Task: estimate the r2SCAN result for MgRh$_2$Al$_2$ [P4/mbm].
Answer: perceptual lightness L* 77, a* 0.00, b* (CIELAB color) 5 and C* 5